## BiRhSr in Pnma, no. 62
r²SCAN+rVV10 results
real dielectric function ε1(633 nm): 0.41
imaginary relative permittivity (2nk) at 633 nm: 7.9

## CoMnP₂Y in I-4m2, no. 119
r2SCAN results
real dielectric function ε1(633 nm): 2.4
imaginary relative permittivity (2nk) at 633 nm: 17

## Nb₆PdRu in Pm-3, no. 200
r2SCAN results
real dielectric function ε1(633 nm): -12
imaginary relative permittivity (2nk) at 633 nm: 37

## Y2CdGe2 in P4/mbm
r2SCAN results
real dielectric function ε1(633 nm): 13
imaginary relative permittivity (2nk) at 633 nm: 19